According to hybrid DFT (HSE06), Be3SeTe2 (Cmc2_1) has a magnetic moment of 0.00 μB/atom. At the PBE0 level, γ-AlHO2 (Cmc2_1) shows a magnetic moment of 0.00 μB/atom. At the DFT (r2SCAN) level, HfKPtTe3 (P2_1/m) shows a magnetic moment of 0.00 μB/atom. According to DFT-PBE, B7C9Y4 (Pm) has a magnetic moment of 0.00 μB/atom. According to DFT (r2SCAN), ReCoOsIr5 (P4/nmm) has a magnetic moment of 0.00 μB/atom. At the r2SCAN+rVV10 level, B2Ir2LuRh (Cmmm) shows a magnetic moment of 0.00 μB/atom. According to DFT-PBE, Sc3Co5Sb3 (Imm2) has a magnetic moment of 0.28 μB/atom. According to DFT (r2SCAN), Ga2NbZn (I4/mmm) has a magnetic moment of 0.00 μB/atom.